DFT results

SrV(PO4)2 (C2/m, monoclinic) by r²SCAN+U → net magnetic moment μ 0.00 μ_B/atom
C4H6CuO5 (Pmn21) by r²SCAN+rVV10 → net magnetic moment μ 0.06 μ_B/atom